Crystal & Case & Functional & FWHM of the defect emission band at room temperature [eV] & Huang-Rhys factor of the defect \\
\hline
B3 AlP & lithium at the aluminum position & the study of a defect (r2SCAN, along one configuration coordinate) & 0.35 & 8.3 \\